DFT results

HSE predicts that InTaF$_6$ in R-3 has a unit cell volume (hexagonal axes, Z = 3) of 632.4 Å³ and a volume per atom of 26.35 Å³.